First-principles data

r2SCAN + spin-orbit coupling run on CoIr (Pnma) finished: bound on the energy product = 184 kJ/m³, spin magnetisation = 0.96 T